DFT results

Crystal  Symmetry  System  Theory  Remark  Specific surface energy [J/m^2]
Zr2IrPtSi2  Pmn21  (100) surface, 5.8 Å film  r2SCAN+rVV10+SOC  -  2.73
orthorhombic LaO6Ru2Sr(100)  Pmn21  -  r2SCAN  -  1.39
trigonal As2Sc3Te(01-12)  P-3m1  -  PBEsol  -  0.69
vacancy-ordered double perovskite rubidium hexachloropalladate(IV)  Fm-3m  (331)-oriented surface, top layer 2 Cl, then RbCl  r2SCAN+rVV10  -  0.23
ZrNb2WN4  P3m1  (11-20) surface, 4.5 Å film  r2SCAN  -  2.30
tetragonal In3Pd3RhZn(114)  P4/nmm  -  r2SCAN  -  1.04
SrAgGe3  I4mm  (100) surface, 9.1 Å film  PBEsol  -  0.65
trigonal ordered As2Se1.5S1.5(0001)  P31m  -  r2SCAN+rVV10  may be polar  0.27
orthorhombic BaHfSe3(001)  Cmcm  10.4 Å film  MACE-MPA-0 (machine-learned potential)  -  0.30
Dy3Mn2Co7  R-3m  (10-14) surface  r2SCAN  -  1.77
monoclinic Li2NiO3(131)  C2/m  no spin  r2SCAN+U  -  1.22
tetragonal InPd2Y2(100)  P4/mbm  7.7 Å film  HISS  doubtful: it includes the strain energy of another functional's geometry  1.39
tetragonal Ba2Bi2OSr2(001)  I4/mmm  -  r2SCAN+rVV10  -  0.40
tetragonal GaN2Th2(001)  P4/nmm  -  LDA  -  0.89
Cu2FeS3  Cc  (110) surface  r2SCAN  -  0.57
hexagonal FLaO3Si(11-21)  P-62c  -  r2SCAN  perhaps lowered by a distortion  1.16
tetragonal HfTe(211)  I41md  -  r2SCAN  -  1.01
triclinic Br2CdCl3(011)  P-1  -  r2SCAN+rVV10  -  0.22
rhombohedral Zn2P2Se6 (zinc phosphorus triselenide)  R-3  (10-14)-oriented surface, top layer Se (out of ZnSe2), then ZnSe (out of ZnSe2) and P  r2SCAN+rVV10  -  0.28
tetragonal N4YZr4(001)  I4/m  6.8 Å film  r2SCAN  -  1.51
tetragonal OSn2Zr6(001)  P4/mnc  -  PBEsol  -  1.56
cubic F6RaSi(210)  F-43m  -  r2SCAN  -  0.42
monoclinic F3InTl(010)  C2/m  8.7 Å film  r2SCAN+SOC  doubtful: it includes the strain energy of another functional's geometry  0.31
tetragonal CaCo2Ge2(101)  I4/mmm  top layer Ge, then Co  r2SCAN  -  1.56
rhombohedral BaTiO3  R3m  (11-20) surface  r2SCAN  -  1.16
monoclinic PdS3Si(001)  C2/m  top layer S, then Si  r2SCAN+rVV10  -  0.15
triclinic Hf7N8(1-20)  P-1  -  r2SCAN  -  1.61
Bi2SeS2  Pnma  (100) surface  r2SCAN+D4  -  0.23
monoclinic O2Te4V3(001)  C2/m  -  r2SCAN  perhaps lowered by a distortion  0.34
MgSc2Se  R-3m  (11-20) surface, 5.4 Å film  LDA  doubtful: it includes the strain energy of another functional's geometry  1.09
Ti2Ag  I4/mmm  (001) surface  r2SCAN  -  1.42
tetragonal Co2Si2W(100)  I4/mmm  5.3 Å film  HSE12s  doubtful: it includes the strain energy of another functional's geometry  2.68